Computed values

Calculations on LaNiAs (P6<sub>3</sub>/mmc, no. 194) with DFT (r2SCAN) yield a formation energy from the elements of -1.17 eV/atom.
Calculations on W<sub>2</sub>O<sub>3</sub>Br<sub>4</sub> (C2/m, no. 12) with DFT (r2SCAN) yield a formation energy from the elements of -1.39 eV/atom.
With DFT (PBEsol), we obtain for PtCoO2 (R-3m) a formation energy from the elements of -0.94 eV/atom.
Calculations on PdPtSn<sub>4</sub> (P4/mmm, no. 123) with DFT (r2SCAN) yield a formation energy from the elements of -0.39 eV/atom.
With DFT (r2SCAN), we obtain for HfSb<sub>2</sub> (P4/nmm, no. 129) a formation energy from the elements of -0.40 eV/atom.
With r2SCAN+rVV10, we obtain for Cu<sub>2</sub>SnS<sub>3</sub> (C2, no. 5) a formation energy from the elements of -0.41 eV/atom. As measured, Cu2SnS3 (phase not stated) has a formation enthalpy of -263.79 kJ/mol (298 K, from measured reaction enthalpy plus reference data).
With r2SCAN+U, we obtain for KCuNiF<sub>6</sub> (P4/nmm, no. 129) a formation energy from the elements of -2.21 eV/atom.
Calculations on LuPO<sub>3</sub> (R-3c, no. 167) with DFT (PBEsol) yield a formation energy from the elements of -2.11 eV/atom.